Simulation summary

According to PBEsol+SOC, PuNi5 (P6/mmm) (remark: doubtful) has a density of states within about 0.2 eV of the Fermi energy of 2.381 states/eV per atom, a maximum spin magnetic moment on a single atom of 0.264 Bohr magnetons and a maximum on-site orbital magnetic moment (absolute value) of 0.845 Bohr magnetons.
At the WC level, VGe₂ (I4/mmm) shows a density of states within about 0.2 eV of the Fermi energy of 0.436 states/eV per atom and an average vF of 4.799 10⁵ m/s.
According to r2SCAN, WPd2Ag (P4/mmm) (+1.5% biaxial strain in the (001) plane, other dimensions held) has a density of states within about 0.2 eV of the Fermi energy of 0.457 states/eV per atom, an average vF of 5.681 10⁵ m/s, a strain energy per atom of 9.132 meV per atom and a mean biaxial stress (tension positive) of 6.121 GPa.
According to PBEsol, SrAuCuGe2 (I-4m2) (+1.5% biaxial strain in the (001) plane) has a density of states within about 0.2 eV of the Fermi energy of 0.315 states/eV per atom, a strain energy per atom of 3.293 meV per atom and a mean biaxial stress (tension positive) of 1.801 GPa.